Calculated properties

We ran PBE on potassium hydride (space group Fm-3m) and found that its unit-cell volume is 184.6 Å³ and its number of formula units Z is 4.

When Mg4RhNi (space group I422) is calculated with PET-OMat-S (machine-learned potential), the unit-cell volume (12 atoms) is 215.9 Å³.

When CdZr2N (space group R-3m) is calculated with r2SCAN, the unit-cell volume (hexagonal axes, Z = 3) is 209.8 Å³ and the volume per atom is 17.48 Å³.

We ran r²SCAN+U on Mg2Ni2Ta2O9 (space group P-3c1) and found that its unit-cell volume (30 atoms) is 320.7 Å³.

We ran TM on Ti2FeIr2PdAl2 (space group P-4m2) and found that its unit-cell volume (8 atoms) is 110.4 Å³.

When Rb3TlNp3S8 (space group R-3m) is calculated with r²SCAN+rVV10, the unit-cell volume (hexagonal axes, Z = 3) is 1331 Å³ and the volume per atom is 29.57 Å³.

We ran r²SCAN+rVV10 on AgZn2FeTe4 (space group I-42m) and found that its unit-cell volume (16 atoms) is 460.0 Å³.

When Mg2CdCuO4 (space group P4mm) is calculated with rev-vdW-DF2, the unit-cell volume (8 atoms) is 89.36 Å³.